DFT results

When the (101̄7) face of La₂IrTe (R3̄m) is calculated with r2SCAN meta-GGA, the workfunction is 3.69 eV. When the (101) face of Ag₃Te₂ (P4̄2₁m) (8.3 Å slab) is calculated with r2SCAN meta-GGA (remark: doubtful: this method may have relaxed the cell to another structure than the given one), the workfunction is 5.44 eV. We ran r2SCAN+rVV10 on the (114) face of Sc₅Ga₂Sb (I4/mcm) and found that its workfunction is 3.70 eV. When the (110) face of Zr₂TiNbN₄ (P4mm) (11.1 Å slab) is calculated with r2SCAN meta-GGA, the workfunction is 2.44 eV. We ran r2SCAN meta-GGA on the (101) surface of La16Ni8O33 (I-4) (ending in O over 3 O, O and La) and found that its workfunction is 4.12 eV. When the (0001) face of LaAuSn (P6₃mc) (half a layer of La termination above Sn) is calculated with r2SCAN meta-GGA, the workfunction is 2.26 eV. We ran r2SCAN meta-GGA on the (10-10) surface of Mg3Y3Au2Cu (P-62m) (6.5 Å film) and found that its workfunction is 3.09 eV. When the (0001) face of DyAl₂Ge₂ (P3̄m1) is calculated with r2SCAN meta-GGA, the workfunction is 4.13 eV. When the (100) surface of Zr6O11 (Pmm2) (ending in Zr3O5 over Zr3O6) is calculated with r2SCAN meta-GGA, the workfunction is 2.73 eV. We ran r2SCAN meta-GGA on the (116) face of ErCu₂Ge₂ (I4/mmm) and found that its workfunction is 4.12 eV. When the (112̄0) face of LiCrSe₂ (R3̄m) (3.7 Å slab) is calculated with GGA-PBEsol, the workfunction is 4.52 eV. We ran HSE06 hybrid DFT on the (110) face of TaCo₄Al₅ (P4/mmm) (4.0 Å slab) and found that its workfunction is 4.45 eV. When the (101) face of Mg₃Rh₂Cu (P4/mmm) (11.9 Å slab) is calculated with optB88-vdW, the workfunction is 3.35 eV. When the (130) face of LaCo₅P₃ (Cmcm) (P (out of Co₂P) termination above half a layer of La, 2 Co, 2 Co (out of Co₂P) and 2 P) is calculated with r2SCAN meta-GGA, the workfunction is 3.85 eV. We ran r2SCAN meta-GGA on the (101) face of Mg₂InGa₄ (I4/mmm) and found that its workfunction is 4.28 eV. We ran r2SCAN+rVV10 on the (100) face of InSn₂S₄ (Cmmm) and found that its workfunction is 4.84 eV.